Computed values

Ag2TlPBr6 [R-3] by AM05 → volume of the conventional unit cell (hexagonal axes, 30 atoms) 943.3 Å³
Cs2AsSe2 [P21/c] by r²SCAN+rVV10 → cell volume V (Z = 4) 807.0 Å³
MgIn2Se4 [Fd-3m] by PBE+D3(BJ) → cell volume V (Z = 8) 1445 Å³
SnSb₄Se₇ [P-3m1] by HSE06+D3 → volume of the unit cell 306.4 Å³, number of formula units Z 1
RuCu₃Al₄ [Cmmm] by r2SCAN meta-GGA → unit cell volume 207.6 Å³, number of formula units Z 2
Pt2GeSi [P21] by MACE-MPA-0 (machine-learned potential) (remark: doubtful) → unit cell volume (8 atoms) 127.1 Å³, volume per atom 15.89 Å³
cubic MgTi₂O₄ by vdW-DF-C09 → conventional cell volume (56 atoms) 606.4 Å³, volume per atom 10.83 Å³
Mg₇Tl [P-6m2] by OFR2 → unit cell volume (8 atoms) 176.6 Å³, volume per atom 22.07 Å³
Ni₃Sb [I4/mmm] by r2SCAN meta-GGA → cell volume V (Z = 4) 201.4 Å³
NaLiNb₂Br₁₂ [Pc] by PET-OMat-S+D3(BJ) (machine-learned potential) → volume of the unit cell 923.4 Å³, number of atoms in the cell 32
matlockite-type SrFBr [P4/nmm] by DFT (PBE) → conventional cell volume 137.2 Å³, number of formula units Z 2
CoNi₃Mn₄ [Im-3m] by DFT (PBEsol) → volume of the conventional unit cell (16 atoms) 187.4 Å³, volume per atom 11.71 Å³